Computed values

r2SCAN meta-GGA predicts that Al2Ge2O7 (P21/c) has a C11 of 255 GPa, a C12 of 118 GPa, a C13 of 85.1 GPa, a C22 of 208 GPa, a C23 of 69.1 GPa and a C33 of 220 GPa.

r2SCAN meta-GGA gives VMoCoPt (Pmmm) a C11 of 309 GPa, a C12 of 197 GPa, a C13 of 183 GPa, a C22 of 339 GPa, a C23 of 168 GPa and a C33 of 419 GPa.